Computed values

[PET-MAD-S 1.6 (machine-learned potential)] ThAg2 [#191]: unit cell volume = 69.40 Å³, number of formula units Z = 1